Calculated properties

NbZrCN [#51] by r2SCAN meta-GGA => unit-cell volume (Z = 2) 93.35 Å³
AgNCS [P21/m] by HSE06+D3 => unit-cell volume 149.8 Å³, number of formula units Z 2, volume per atom 18.73 Å³
WSTe [#187] by PBE+D3(BJ) => unit-cell volume (6 atoms) 122.6 Å³
eta′-Sn5Cu6 by r2SCAN+rVV10 => unit-cell volume (44 atoms) 765.6 Å³
ScYSe3 [#63] by r2SCAN+D4 => unit-cell volume (20 atoms) 468.8 Å³
Sn2TiS3Se3 [R3] by r2SCAN+rVV10 => unit-cell volume (hexagonal axes) 644.2 Å³, number of atoms in the cell 27
Pd2Nb5 [#139] by HSEsol => unit-cell volume 232.3 Å³, number of formula units Z 2
α-GeSe [Pnma] by DFT-LDA => unit-cell volume 174.3 Å³, number of formula units Z 4, volume per atom 21.79 Å³
Cs2RbAu3 [P4/mmm] by r2SCAN meta-GGA => unit-cell volume (6 atoms) 224.3 Å³
PaGa2BaBr8 [#10] by r2SCAN+rVV10 => unit-cell volume 445.0 Å³, number of formula units Z 1
Sn2Ag [#140] by MS1 => unit-cell volume (12 atoms) 277.2 Å³
ZnHgCdTe3 [#156] by DFT-LDA => unit-cell volume 187.2 Å³, number of formula units Z 1